Crystal, System, Functional, DFT-RPBE OH adsorption energy [eV], Chlorine adsorption energy calculated with the RPBE functional [eV], Cl adsorption energy minus OH adsorption energy (RPBE) [eV]
CsCl-type GdZn, (110) face, RPBE, -1.86, -2.41, -0.543